monoclinic Cd₂SiTe₂Se₂ in C2
functional: DFT (r2SCAN)
ε_elec from r2SCAN: 7.51

orthorhombic KTlBr₄ in Pnna
functional: DFT (r2SCAN)
ε_elec from r2SCAN: 3.54

rhombohedral CdSnF₆ in R3̄
functional: DFT (r2SCAN)
ε_elec from r2SCAN: 2.21

tetragonal MgBeSn₂P₄ in I4̄
functional: DFT (r2SCAN)
ε_elec from r2SCAN: 9.18

trigonal Y₂O₂Se (yttrium oxyselenide) in P3̄m1
functional: DFT (r2SCAN)
ε_elec from r2SCAN: 5.08

tetragonal Hf₂TiO₆ in P4₂/mnm
functional: DFT (r2SCAN)
ε_elec from r2SCAN: 5.13

triclinic Cs₄Cu₃AuTe₁₄Se₂ in P1
functional: DFT (r2SCAN)
ε_elec from r2SCAN: 13.77

chalcopyrite ZnSnAs2 in I-42d
functional: DFT (r2SCAN)
ε_elec from r2SCAN: 13.98
lab value: electronic permittivity 13 (in the basal plane)

hexagonal CaIn₂P₂ in P6₃/mmc
functional: DFT (r2SCAN)
ε_elec from r2SCAN: 10.13

Al3BC in P63/mmc
functional: DFT (r2SCAN)
ε_elec from r2SCAN: 10.74

Ga2SiS in I-42d
functional: DFT (r2SCAN)
ε_elec from r2SCAN: 10.19

orthorhombic InRhO₃ in Pnma
functional: DFT (r2SCAN)
ε_elec from r2SCAN: 8.55

tetragonal MgSe (magnesium selenide) in I4/mcm
functional: DFT (r2SCAN)
ε_elec from r2SCAN: 4.21
lab value: MgSe (rock-salt, Fm-3m): electronic permittivity 5.95